1. rhombohedral FrNpBr6 (R-3m): r2SCAN+rVV10 nearest-neighbour bond length d(Np–Br) 2.68 Å, nearest-neighbour bond length d(Fr–Br) 3.85 Å